Calculated properties

- orthorhombic Zn₃AuHf in Pnma, orthorhombic: r²SCAN bare intraband plasma frequency ħω_p 3.55 eV, lowest bare plasma energy over all polarisations 2.73 eV, energy of the lowest-lying plasmon 12.67 eV, plasmonic FOM (−Re ε/Im ε) at 633 nm 0.07, solar-weighted absorptance of an optically thick sample 38 %, luminous transmittance T_lum for a 10 nm thin film 18 %
- orthorhombic Sn₂TiO₆ in Pbcn, orthorhombic, without spin polarization: r²SCAN B_0 210 GPa